Simulation summary

r2SCAN+rVV10 run on Cu(111)/LiF(001) (rock salt structure) (remark: this method failed a lab check: a work of adhesion's change between two substrates) finished: separation work = 0.36 J m⁻², adhesion work (no more than twice the surface energy of the metal) = 0.36 J m⁻², wetting angle θ = 143 °
r2SCAN+rVV10 run on film of Li(100) (Im-3m) on PtCoO2(01-12) (R-3m), lattice match 4 finished: ideal work of separation (W_sep) = 2.47 J m⁻², shortest interatomic distance across the interface = 1.84 angstrom, CPD = -1.94 eV
r2SCAN+rVV10 run on Pm-3m SrTiO3(100) on Fm-3m SnF3(100) finished: ideal work of separation (W_sep) = 1.22 J m⁻², shortest interatomic distance across the interface = 1.98 angstrom, potential step due to the interface dipole = -3.24 eV
r2SCAN+rVV10 run on Fm-3m KF(100) on P63mc InN(11-20) finished: ideal work of separation (W_sep) = 0.474 J m⁻², shortest interatomic distance across the interface = 2.19 angstrom, potential step due to the interface dipole = -2.24 eV
r2SCAN+rVV10 run on film of Si3N4(10-10) (P31c) on CdTe(110) (F-43m) finished: ideal work of separation (W_sep) = 0.801 J m⁻², shortest interatomic distance across the interface = 2.18 angstrom, potential step due to the interface dipole = -0.198 eV
r2SCAN+rVV10 run on Cu(111) on Si-ended W5Si3(110) (W5Si3 structure) finished: separation work = 3.18 J m⁻², adhesion work (no more than twice the surface energy of the metal) = 3.18 J m⁻², wetting angle θ = 44 °, interlayer distance at the interface = 1.50 angstrom
r2SCAN+rVV10 run on Pnma SrCaSn(100) on C2/c CaAl4O7(100) finished: ideal work of separation (W_sep) = 1.39 J m⁻², shortest interatomic distance across the interface = 2.23 angstrom, potential step due to the interface dipole = -0.39 eV
r2SCAN+rVV10 run on P6/mmm TaB2(10-11) on Fm-3m KBr(110) (remark: this method failed a lab check: work of separation) finished: ideal work of separation (W_sep) = 0.396 J m⁻²
r2SCAN+rVV10 run on film of SrHBr(001) (P4/nmm) on K2Pt(110) (Fm-3m) finished: ideal work of separation (W_sep) = 0.311 J m⁻², shortest interatomic distance across the interface = 3.15 angstrom, potential step due to the interface dipole = 0.846 eV
r2SCAN+rVV10 run on film of Nb3Se4(10-10) (P6_3/m) on Co2Si(100) (Pnma) finished: ideal work of separation (W_sep) = 2.42 J m⁻², shortest interatomic distance across the interface = 2.27 angstrom, CPD = -0.485 eV
r2SCAN+rVV10 run on P4/nmm CaHI(001) on P4mm BaTiO3(100) finished: ideal work of separation (W_sep) = 0.418 J m⁻², shortest interatomic distance across the interface = 3.14 angstrom, potential step due to the interface dipole = -0.896 eV
r2SCAN+rVV10 run on film of SrO2(001) (I4/mmm) on CaNb2O6(010) (Pbcn) finished: ideal work of separation (W_sep) = 0.97 J m⁻², shortest interatomic distance across the interface = 2.17 angstrom, potential step due to the interface dipole = -1.38 eV
r2SCAN+rVV10 run on film of Nb5N6(0001) (P6_3/mcm) on Ti6O(0001) (P-31c) finished: ideal work of separation (W_sep) = 4.94 J m⁻², shortest interatomic distance across the interface = 2.07 angstrom, CPD = -1.11 eV
r2SCAN+rVV10 run on film of TaN(10-11) (P-62m) on Ca3Ti2O7(100) (Cmc2_1) (remark: this method failed a lab check: work of separation) finished: ideal work of separation (W_sep) = 1.70 J m⁻²
r2SCAN+rVV10 run on film of Ag2BaSnSe4(001) (I222) on CuGaSe2(101) (I-42d) finished: ideal work of separation (W_sep) = 0.508 J m⁻², shortest interatomic distance across the interface = 2.41 angstrom, potential step due to the interface dipole = -0.0627 eV
r2SCAN+rVV10 run on film of In(110) (I4/mmm) on TeO2(101) (P4_12_12) (remark: this method failed a lab check: work of separation) finished: ideal work of separation (W_sep) = 0.539 J m⁻²
r2SCAN+rVV10 run on film of Mo2N(100) (I4_1/amd) on AlAs(110) (F-43m) (remark: this method failed a lab check: work of separation) finished: ideal work of separation (W_sep) = 1.72 J m⁻²
r2SCAN+rVV10 run on F-43m BP(110) on R-3m AgInO2(01-12) finished: ideal work of separation (W_sep) = 2.09 J m⁻², shortest interatomic distance across the interface = 1.41 angstrom, potential step due to the interface dipole = 0.870 eV
r2SCAN+rVV10 run on film of In2Si2O7(110) (C2/m) on Si(111) (Fd-3m) finished: ideal work of separation (W_sep) = 2.34 J m⁻², shortest interatomic distance across the interface = 1.69 angstrom, potential step due to the interface dipole = -0.412 eV
r2SCAN+rVV10 run on film of Mo(110) (Im-3m) on SrRuO3(100) (Pnma) finished: ideal work of separation (W_sep) = 3.51 J m⁻², shortest interatomic distance across the interface = 1.97 angstrom, CPD = -0.339 eV
r2SCAN+rVV10 run on film of Sb(0001) (R-3m) on PrPt2(111) (Fd-3m) finished: ideal work of separation (W_sep) = 1.64 J m⁻², shortest interatomic distance across the interface = 2.49 angstrom, CPD = 0.04 eV
r2SCAN+rVV10 run on film of RhTe(10-10) (P6_3/mmc) on MoO2(101) (P4_2/mnm) finished: ideal work of separation (W_sep) = 0.75 J m⁻², shortest interatomic distance across the interface = 2.75 angstrom
r2SCAN+rVV10 run on film of RbF(100) (Fm-3m) on Bi2O2Se(112) (I4/mmm) finished: ideal work of separation (W_sep) = 0.388 J m⁻², shortest interatomic distance across the interface = 2.35 angstrom, potential step due to the interface dipole = -1.49 eV
r2SCAN+rVV10 run on film of Pt5Se4(001) (P2_1/c) on Mo3Al2C(110) (P4_132) finished: ideal work of separation (W_sep) = 2.57 J m⁻², shortest interatomic distance across the interface = 2.45 angstrom, CPD = 1.25 eV
r2SCAN+rVV10 run on Rh(111)/CeO2(111) (fluorite structure) (remark: this method failed a lab check: a work of adhesion's change between two substrates) finished: separation work = 1.66 J m⁻², adhesion work (no more than twice the surface energy of the metal) = 1.66 J m⁻², wetting angle θ = 112 °
r2SCAN+rVV10 run on film of CdS(110) (F-43m) on Y2Ti2O7(110) (Fd-3m) finished: ideal work of separation (W_sep) = 0.505 J m⁻², shortest interatomic distance across the interface = 2.22 angstrom, potential step due to the interface dipole = 1.06 eV
r2SCAN+rVV10 run on film of SiC(110) (F-43m) on CoF2(110) (P4_2/mnm) finished: ideal work of separation (W_sep) = 2.03 J m⁻², shortest interatomic distance across the interface = 1.72 angstrom, potential step due to the interface dipole = 0.04 eV
r2SCAN+rVV10 run on film of TaSi2(10-10) (P6_422) on RuTe2(110) (Pa-3) (remark: this method failed a lab check: work of separation) finished: ideal work of separation (W_sep) = 2.60 J m⁻²
r2SCAN+rVV10 run on Pm-3n Nb3Au(111) on P63mc ZnS(0001)A [4H polytype] (remark: this method failed a lab check: work of separation) finished: ideal work of separation (W_sep) = 2.66 J m⁻²
r2SCAN+rVV10 run on film of VB(010) (Cmcm) on TiSb2(110) (I4/mcm) finished: ideal work of separation (W_sep) = 3.22 J m⁻², shortest interatomic distance across the interface = 2.41 angstrom, CPD = -0.97 eV
r2SCAN+rVV10 run on film of Ba2ZnN2(110) (I4/mmm) on ZnSnP2(101) (I-42d) finished: ideal work of separation (W_sep) = 1.45 J m⁻², shortest interatomic distance across the interface = 1.78 angstrom, potential step due to the interface dipole = -2.72 eV
r2SCAN+rVV10 run on film of Nb5B6(010) (Cmmm) on PbSe(110) (Fm-3m) (remark: this method failed a lab check: work of separation) finished: ideal work of separation (W_sep) = 2.46 J m⁻²